At the DD-RSH-CAM, as a correction to r2SCAN level, the (111) surface of antifluorite Mg2Ge in Fm-3m shows a surface DD-RSH-CAM electron affinity of 2.83 eV and a surface ionisation potential of the most stable crystal face calculated with DD-RSH-CAM of 3.32 eV.